Compound  Space group  Theory  Remark  Result
K4BaSi3O9  Ama2  r²SCAN  -  mean Bader basin volume V_Bader of K 19.3 Å³; mean Bader basin volume V_Bader of Ba 24.1 Å³; mean Bader basin volume V_Bader of Si 2.9 Å³; mean Bader basin volume V_Bader of O 17.9 Å³
Cu2MgIn2S5  Cm  r²SCAN  without LO-TO splitting  highest Γ-point phonon frequency 382 1/cm
CuC₆O₄N₈H₄  P1̄  r²SCAN+rVV10  -  net magnetization 0.00 μB per atom
SnSr₂  Pnma  HSE06  -  computed smallest valence-to-conduction band separation at the same k-point 0.59 eV